First-principles data

Task: estimate the r²SCAN+D3 result for TaPt<sub>3</sub> [P2<sub>1</sub>/m, No. 11].
Answer: conventional cell volume (16 atoms) 246.2 Å³ and volume per atom 15.39 Å³